[r2SCAN] trigonal Li₂Ta₂SeS₃ in P3m1: lowest zone-center optical phonon frequency (negative if imaginary) = 44.42 cm-1, average electronic part of the relative permittivity = 11.16, long-wavelength refractive index n_∞ averaged over polarisation directions = 3.341